Computed values

Compound; Symmetry; Case; Method; Longest P–neighbour distance in the first coordination sphere [angstrom]; Relative volume change [%]
C16H24B2P2; P-1; under 0.5 GPa pressure; r2SCAN+D3(BJ); 1.895; -3.780